Simulation summary

Within DFT (r2SCAN), In5Te (Cm, no. 8) is found to have a unit-cell volume of 350.2 Å³ and a number of formula units Z of 2.
Within DFT (r2SCAN), KI (Cmcm) is found to have a unit-cell volume of 336.4 Å³ and a number of formula units Z of 4.
Within SevenNet-l3i5+D3(BJ) (machine-learned potential), MgGeN2 (Cm, no. 8) is found to have a unit-cell volume of 189.4 Å³ and a number of formula units Z of 4.
Within hybrid DFT (HSE06), Pb3ZrO8 (P2, no. 3) is found to have a unit-cell volume of 158.5 Å³ and a number of formula units Z of 1.
YSbTe4 (P4/nmm, no. 129) was studied in optB86b-vdW, where its unit-cell volume equals 356.0 Å³ and its number of atoms in the cell equals 12.
Ti4Ru2CN (P-3m1, no. 164) was studied in DFT (PBE), where its unit-cell volume (Z = 1) equals 100.3 Å³.
Al2O3 (Cmc21, no. 36) was studied in DFT (r2SCAN), where its unit-cell volume equals 262.8 Å³ and its number of atoms in the cell equals 20.
LuScGa4S8 (C2/m, no. 12) was studied in PET-MAD-S 1.6 (machine-learned potential), where its unit-cell volume (Z = 2) equals 579.1 Å³.
Within PBEsol+D3(BJ), thortveitite-type In2Ge2O7 is found to have a unit-cell volume of 286.9 Å³, a number of formula units Z of 2 and a volume per atom of 13.04 Å³.
Ni3AuCu2Sn2 (Amm2) was studied in DFT (PBEsol), where its unit-cell volume (Z = 2) equals 222.6 Å³.
BaMn2Sb2 (I4/mmm, no. 139) was studied in DFT (PBE) (remark: not the ground state), where its unit-cell volume (Z = 2) equals 272.6 Å³ and its volume per atom equals 27.26 Å³.
Within PET-OMat-S (machine-learned potential), CdZn2SSe2 (I-4m2, no. 119) is found to have a unit-cell volume of 292.0 Å³, a number of formula units Z of 2 and a volume per atom of 24.33 Å³.
ScAlCO (R-3m, no. 166) was studied in r2SCAN+rVV10, where its unit-cell volume (hexagonal axes, 24 atoms) equals 277.2 Å³.
Within DFT (r2SCAN), L12 ScAl3 (Pm-3m, no. 221) is found to have a unit-cell volume (4 atoms) of 68.20 Å³.
NaLiSrS2 (P3m1, no. 156) was studied in r2SCAN+rVV10, where its unit-cell volume (5 atoms) equals 112.8 Å³.
Within DFT (r2SCAN), ScMg12 (I4/mmm) is found to have a unit-cell volume of 601.6 Å³ and a number of formula units Z of 2.
ordered Hf0.5Ti0.5O2 (I-4m2, no. 119) was studied in DFT (PBE), where its unit-cell volume equals 154.0 Å³, its number of atoms in the cell equals 12 and its volume per atom equals 12.83 Å³.
PtAu2Fe4 (Cmmm) was studied in DFT (PBEsol), where its unit-cell volume equals 194.5 Å³, its number of formula units Z equals 2 and its volume per atom equals 13.89 Å³.
LiTaPt2 (P4/mmm, no. 123) was studied in MACE-MPA-0 (machine-learned potential), where its unit-cell volume (Z = 1) equals 60.15 Å³.
Within MACE-MPA-0 (machine-learned potential), Ta2NiSi2 (C2/m, no. 12) is found to have a unit-cell volume (10 atoms) of 139.6 Å³.
Within PET-MAD-S 1.6 (machine-learned potential), Mo2Zr2C3N (R-3m, no. 166) is found to have a unit-cell volume (hexagonal axes) of 277.7 Å³ and a number of atoms in the cell of 24.
Within r2SCAN+D3(BJ), Ag2HgSnSe2S2 (C2, no. 5) is found to have a unit-cell volume of 412.7 Å³, a number of formula units Z of 2 and a volume per atom of 25.79 Å³.
Co2Ni3Al2 (C2/m) was studied in MEAM (force field), where its unit-cell volume (Z = 2) equals 163.0 Å³.
Within DFT (PBE), TaNb2W4Al (P4/mmm, no. 123) is found to have a unit-cell volume (Z = 1) of 134.2 Å³.